DFT results

LiLa4NiO8 (Cmmm) by harmonic phonons (r2SCAN+U, with PBEsol+U's Born charges) => first phononic bandgap edge ratio f_upper/f_lower from r2SCAN+U (1 when there is no gap) 1, zero-point vibrational energy (ZPVE) calculated with r2SCAN+U 55.1 meV atom⁻¹, vibrational entropy at 298 K (r2SCAN+U) 329 J/(mol K), harmonic isochoric heat capacity at 298 K from r2SCAN with a Hubbard U correction 287 J/(mol K)
La₂MgNiO₆ (#12) by r2SCAN+U, harmonic => first phononic bandgap edge ratio f_upper/f_lower from r2SCAN+U (1 when there is no gap) 1.1, zero-point vibrational energy (ZPVE) calculated with r2SCAN+U 64.4 meV atom⁻¹, vibrational entropy at 298 K (r2SCAN+U) 198 J/(mol K)
CuSiF₆ (copper fluorosilicate) (#2) by harmonic phonons (r2SCAN+U, with PBEsol+U's Born charges) => first phononic bandgap edge ratio f_upper/f_lower from r2SCAN+U (1 when there is no gap) 1.04, zero-point vibrational energy (ZPVE) calculated with r2SCAN+U 68.8 meV atom⁻¹, vibrational entropy at 298 K (r2SCAN+U) 152.8 J/(mol K), harmonic isochoric heat capacity at 298 K from r2SCAN with a Hubbard U correction 149.6 J/(mol K)
CaV2O4 (I41/a) by harmonic phonons (r2SCAN+U, with PBEsol+U's Born charges) => first phononic bandgap edge ratio f_upper/f_lower from r2SCAN+U (1 when there is no gap) 1, zero-point vibrational energy (ZPVE) calculated with r2SCAN+U 67.4 meV atom⁻¹, vibrational entropy at 298 K (r2SCAN+U) 121.1 J/(mol K), harmonic isochoric heat capacity at 298 K from r2SCAN with a Hubbard U correction 133.7 J/(mol K)
triclinic perovskite bismuth nickelate (BiNiO3), element: O by harmonic phonons (r2SCAN+U, with PBEsol+U's Born charges) => first phononic bandgap edge ratio f_upper/f_lower from r2SCAN+U (1 when there is no gap) 1, zero-point vibrational energy (ZPVE) calculated with r2SCAN+U 56.9 meV atom⁻¹, vibrational entropy at 298 K (r2SCAN+U) 110.5 J/(mol K), harmonic isochoric heat capacity at 298 K from r2SCAN with a Hubbard U correction 101.5 J/(mol K), average phonon frequency of O (r2SCAN+U) 395 cm^-1, ⟨F⟩_O (r2SCAN+U) 160 N/m
calcite-type vanadium borate (VBO3) by harmonic phonons (r2SCAN+U, with PBEsol+U's Born charges) => first phononic bandgap edge ratio f_upper/f_lower from r2SCAN+U (1 when there is no gap) 1.19, zero-point vibrational energy (ZPVE) calculated with r2SCAN+U 103.6 meV atom⁻¹, vibrational entropy at 298 K (r2SCAN+U) 59.0 J/(mol K), harmonic isochoric heat capacity at 298 K from r2SCAN with a Hubbard U correction 75.5 J/(mol K)
Pr₈Ni₄O₁₇ (#5), element: O by r2SCAN+U, harmonic => first phononic bandgap edge ratio f_upper/f_lower from r2SCAN+U (1 when there is no gap) 1.01, zero-point vibrational energy (ZPVE) calculated with r2SCAN+U 54.5 meV atom⁻¹, vibrational entropy at 298 K (r2SCAN+U) 670 J/(mol K), average phonon frequency of O (r2SCAN+U) 370 cm^-1, ⟨F⟩_O (r2SCAN+U) 148 N/m, single-axis r.m.s. atomic displacement √⟨u²⟩ of O at T = 0 K (r2SCAN with Hubbard U) 0.0596 angstrom
YMoO3 (Pnma) by harmonic phonons (r2SCAN+U, with PBEsol+U's Born charges) => first phononic bandgap edge ratio f_upper/f_lower from r2SCAN+U (1 when there is no gap) 1.06, zero-point vibrational energy (ZPVE) calculated with r2SCAN+U 61.3 meV atom⁻¹, vibrational entropy at 298 K (r2SCAN+U) 103.5 J/(mol K), harmonic isochoric heat capacity at 298 K from r2SCAN with a Hubbard U correction 98.5 J/(mol K)
Mg₄FeO₅ (#87) by harmonic phonons (r2SCAN+U, with PBEsol+U's Born charges) => first phononic bandgap edge ratio f_upper/f_lower from r2SCAN+U (1 when there is no gap) 1, zero-point vibrational energy (ZPVE) calculated with r2SCAN+U 69.8 meV atom⁻¹, vibrational entropy at 298 K (r2SCAN+U) 150 J/(mol K), harmonic isochoric heat capacity at 298 K from r2SCAN with a Hubbard U correction 189 J/(mol K)
Mg3MnO4 (Cmmm) by harmonic phonons (r2SCAN+U, with PBEsol+U's Born charges) => first phononic bandgap edge ratio f_upper/f_lower from r2SCAN+U (1 when there is no gap) 1, zero-point vibrational energy (ZPVE) calculated with r2SCAN+U 67.2 meV atom⁻¹, vibrational entropy at 298 K (r2SCAN+U) 127.2 J/(mol K), harmonic isochoric heat capacity at 298 K from r2SCAN with a Hubbard U correction 154.4 J/(mol K), volumetric specific heat at 298 K from r2SCAN+U harmonic phonons 3.279 MJ/(m³·K)
GaMoO4 (I41md) by harmonic phonons (r2SCAN+U, with PBEsol+U's Born charges) => first phononic bandgap edge ratio f_upper/f_lower from r2SCAN+U (1 when there is no gap) 1, zero-point vibrational energy (ZPVE) calculated with r2SCAN+U 73.2 meV atom⁻¹, vibrational entropy at 298 K (r2SCAN+U) 99.6 J/(mol K), harmonic isochoric heat capacity at 298 K from r2SCAN with a Hubbard U correction 109.8 J/(mol K)
Lu₄HfMo₃O₁₄ (#148) by harmonic phonons (r2SCAN+U, with PBEsol+U's Born charges) => first phononic bandgap edge ratio f_upper/f_lower from r2SCAN+U (1 when there is no gap) 1.05, zero-point vibrational energy (ZPVE) calculated with r2SCAN+U 61.2 meV atom⁻¹, vibrational entropy at 298 K (r2SCAN+U) 506 J/(mol K), harmonic isochoric heat capacity at 298 K from r2SCAN with a Hubbard U correction 431 J/(mol K)
tetragonal copper(II) chromite (CuCr2O4) (#141), element: Cu by r2SCAN+U, harmonic => first phononic bandgap edge ratio f_upper/f_lower from r2SCAN+U (1 when there is no gap) 1, zero-point vibrational energy (ZPVE) calculated with r2SCAN+U 72.9 meV atom⁻¹, vibrational entropy at 298 K (r2SCAN+U) 114.8 J/(mol K), average vibrational frequency of Cu atoms (r2SCAN+U) 152 cm^-1, ⟨F⟩_Cu (r2SCAN+U) 115 N/m, single-axis r.m.s. atomic displacement √⟨u²⟩ of Cu at T = 0 K (r2SCAN with Hubbard U) 0.0488 angstrom; vs observed: standard entropy 31 cal/(mol K) (298 K)
CuNi₃O₄ (#140) by harmonic phonons (r2SCAN+U, with PBEsol+U's Born charges) => first phononic bandgap edge ratio f_upper/f_lower from r2SCAN+U (1 when there is no gap) 1, zero-point vibrational energy (ZPVE) calculated with r2SCAN+U 58.8 meV atom⁻¹, vibrational entropy at 298 K (r2SCAN+U) 155.2 J/(mol K), harmonic isochoric heat capacity at 298 K from r2SCAN with a Hubbard U correction 162.4 J/(mol K), volumetric specific heat at 298 K from r2SCAN+U harmonic phonons 3.64 MJ/(m³·K)
Ac2MnO4 (P42/ncm), element: O by harmonic phonons (r2SCAN+U, with PBEsol+U's Born charges) => first phononic bandgap edge ratio f_upper/f_lower from r2SCAN+U (1 when there is no gap) 1, zero-point vibrational energy (ZPVE) calculated with r2SCAN+U 44.1 meV atom⁻¹, vibrational entropy at 298 K (r2SCAN+U) 204.4 J/(mol K), harmonic isochoric heat capacity at 298 K from r2SCAN with a Hubbard U correction 152.6 J/(mol K), average phonon frequency of O (r2SCAN+U) 314 cm^-1, ⟨F⟩_O (r2SCAN+U) 112 N/m
Fe₉Si₁₂B₃O₄₀NH₈ (#1) by harmonic phonons (r2SCAN+U+rVV10, with PBEsol+U's Born charges) => first phononic bandgap edge ratio f_upper/f_lower from r2SCAN+U (1 when there is no gap) 1.06, zero-point vibrational energy (ZPVE) calculated with r2SCAN+U 116.8 meV atom⁻¹, vibrational entropy at 298 K (r2SCAN+U) 1058 J/(mol K), harmonic isochoric heat capacity at 298 K from r2SCAN with a Hubbard U correction 1117 J/(mol K)
LaCrSbO₆ (#9) by harmonic phonons (r2SCAN+U, with PBEsol+U's Born charges) => first phononic bandgap edge ratio f_upper/f_lower from r2SCAN+U (1 when there is no gap) 1.05, zero-point vibrational energy (ZPVE) calculated with r2SCAN+U 69.1 meV atom⁻¹, vibrational entropy at 298 K (r2SCAN+U) 173.7 J/(mol K), harmonic isochoric heat capacity at 298 K from r2SCAN with a Hubbard U correction 167.4 J/(mol K)
wolframite-type MnMoO4 (P2/c) by harmonic phonons (r2SCAN+U, with PBEsol+U's Born charges) => first phononic bandgap edge ratio f_upper/f_lower from r2SCAN+U (1 when there is no gap) 1.03, zero-point vibrational energy (ZPVE) calculated with r2SCAN+U 69.3 meV atom⁻¹, vibrational entropy at 298 K (r2SCAN+U) 113.4 J/(mol K), harmonic isochoric heat capacity at 298 K from r2SCAN with a Hubbard U correction 112.2 J/(mol K); vs observed: MnMoO4 (C2/m): heat capacity 124.1 J/(mol K) (298 K); MnMoO4 (monoclinic, C2/m): standard entropy 136 J/(mol K) (298 K)
Ba3Cu2O5 (Immm) by harmonic phonons (r2SCAN+U, with PBEsol+U's Born charges) => first phononic bandgap edge ratio f_upper/f_lower from r2SCAN+U (1 when there is no gap) 1, zero-point vibrational energy (ZPVE) calculated with r2SCAN+U 43.0 meV atom⁻¹, vibrational entropy at 298 K (r2SCAN+U) 278 J/(mol K), harmonic isochoric heat capacity at 298 K from r2SCAN with a Hubbard U correction 221 J/(mol K)
Al₃MoO₆ (#206) by harmonic phonons (r2SCAN+U, with PBEsol+U's Born charges) => first phononic bandgap edge ratio f_upper/f_lower from r2SCAN+U (1 when there is no gap) 1.06, zero-point vibrational energy (ZPVE) calculated with r2SCAN+U 82.5 meV atom⁻¹, vibrational entropy at 298 K (r2SCAN+U) 144 J/(mol K), harmonic isochoric heat capacity at 298 K from r2SCAN with a Hubbard U correction 170 J/(mol K)
Sr2Mn2O5 (Pbam) by harmonic phonons (r2SCAN+U, with PBEsol+U's Born charges) => first phononic bandgap edge ratio f_upper/f_lower from r2SCAN+U (1 when there is no gap) 1.03, zero-point vibrational energy (ZPVE) calculated with r2SCAN+U 58.0 meV atom⁻¹, vibrational entropy at 298 K (r2SCAN+U) 191.7 J/(mol K), harmonic isochoric heat capacity at 298 K from r2SCAN with a Hubbard U correction 181.8 J/(mol K)
Sr2MgMoO6 (I4/m), element: Sr by r2SCAN+U, harmonic => first phononic bandgap edge ratio f_upper/f_lower from r2SCAN+U (1 when there is no gap) 1.02, zero-point vibrational energy (ZPVE) calculated with r2SCAN+U 62.1 meV atom⁻¹, vibrational entropy at 298 K (r2SCAN+U) 216 J/(mol K), average vibrational frequency of Sr atoms (r2SCAN+U) 124 cm^-1, ⟨F⟩_Sr (r2SCAN+U) 98 N/m, single-axis r.m.s. atomic displacement √⟨u²⟩ of Sr at T = 0 K (r2SCAN with Hubbard U) 0.0422 angstrom
YCr(BO₃)₂ (#148) by harmonic phonons (r2SCAN+U, with PBEsol+U's Born charges) => first phononic bandgap edge ratio f_upper/f_lower from r2SCAN+U (1 when there is no gap) 1.07, zero-point vibrational energy (ZPVE) calculated with r2SCAN+U 100.3 meV atom⁻¹, vibrational entropy at 298 K (r2SCAN+U) 140 J/(mol K), harmonic isochoric heat capacity at 298 K from r2SCAN with a Hubbard U correction 155 J/(mol K)
scheelite-type SrMoO4 (I41/a), element: Sr by r2SCAN+U, harmonic => first phononic bandgap edge ratio f_upper/f_lower from r2SCAN+U (1 when there is no gap) 1.07, zero-point vibrational energy (ZPVE) calculated with r2SCAN+U 66.9 meV atom⁻¹, vibrational entropy at 298 K (r2SCAN+U) 135.0 J/(mol K), average vibrational frequency of Sr atoms (r2SCAN+U) 135 cm^-1, ⟨F⟩_Sr (r2SCAN+U) 107 N/m, single-axis r.m.s. atomic displacement √⟨u²⟩ of Sr at T = 0 K (r2SCAN with Hubbard U) 0.0404 angstrom; vs observed: standard entropy 128.9 J/(mol K) (tetragonal, 298 K)